First-principles data

* K2CuRhCl6 (Fm-3m): r²SCAN unit cell volume (Z = 4) 904.8 Å³
* Zr6CuIn (Pm-3, cubic): PBEsol cell volume (8 atoms) 163.6 Å³
* InGaBi (P2_1/m, monoclinic): r2SCAN+rVV10 volume of the unit cell 155.4 Å³, number of formula units Z 2
* FeB-type MnB: PBEsol cell volume 65.04 Å³, number of formula units Z 4